With r2SCAN, we obtain for Mg4MnSe5 (No. 12) a formation energy of -1.3 eV/atom.
With optB86b-vdW, we obtain for Ta2CrRu (P4/mmm) a formation energy of -0.3 eV/atom.
Calculations on Ba4Se3Te (No. 139) with WC yield a formation energy of -2.0 eV/atom.
With r2SCAN, we obtain for Sc3CuN (No. 74) a formation energy of -1.0 eV/atom.
Calculations on Y4N3S (No. 194) with r2SCAN yield a formation energy of -2.0 eV/atom.
With r2SCAN, we obtain for TiFe6Al (No. 123) a formation energy of -0.1 eV/atom.
Calculations on Sc2TiRh3 (No. 123) with PET-OMat-S (machine-learned potential) yield a formation energy of -0.9 eV/atom.
Calculations on Li2MgCdBi2 (No. 115) with r²SCAN+rVV10 yield a formation energy of -0.4 eV/atom.
With r²SCAN+rVV10, we obtain for Mg(XeF2)2(AsF6)2 (No. 55) a formation energy of -2.1 eV/atom.
With r²SCAN+rVV10, we obtain for a substitutionally disordered alloy of PbTeSe (37.1% Se) (No. 225) a formation energy of -0.5 eV/atom.
With r²SCAN+D3(BJ)-ATM, we obtain for Ag2In (No. 160) a formation energy of 0.0 eV/atom.
With vdW-DF3-opt2, we obtain for Co3Al2Si3O12 garnet a formation energy of -2.3 eV/atom.